Computed values

zircon-type lutetium orthophosphate by RPBE → conventional cell volume (24 atoms) 293.3 Å³
B2 YRh [Pm-3m] by DFT (r2SCAN) → unit cell volume 39.86 Å³, number of atoms in the cell 2
NaFePO5 [P-1] by r2SCAN+U → unit cell volume (16 atoms) 192.2 Å³
ordered AlSe$_{0.5}$S$_{0.5}$ [No. 187] by PET-OMAD-S+D3(BJ) (machine-learned potential) → volume of the unit cell 175.4 Å³, number of atoms in the cell 8
LaPtGeSi$_2$ [No. 129] by DFT (r2SCAN) → volume of the conventional unit cell (Z = 2) 190.4 Å³
CsSrRu$_4$As$_4$ [No. 65] by DFT (r2SCAN) → volume of the unit cell 438.0 Å³, number of atoms in the cell 20, volume per atom 21.90 Å³
ScNiSn [P63mc] by DFT (PBEsol) → unit cell volume 106.0 Å³, number of atoms in the cell 6
Mo$_{15}$Sn$_2$Se$_{19}$ [No. 167] by CAM-B3LYP → unit cell volume (hexagonal axes) 5003 Å³, number of atoms in the cell 216, volume per atom 23.16 Å³